DFT results

| compound | space group | theory | remark | net moment m per formula unit [μ_B] |
|---|---|---|---|---|
| intermetallic Sc₂CrBe₃ | P6₃/mmc | r2SCAN | - | 0.00 |
| gadolinium rubidium potassium sulfide (Gd₃RbK₂S₆) | C2/m | HSE06 | another spin order may be lower | 21.0 |
| rubidium phosphide | P6₃/mmc | LAK | - | 0.00 |
| intermetallic Gd₂Ni₂In | P4/mbm | PBEsol | another spin order may be lower | 14.17 |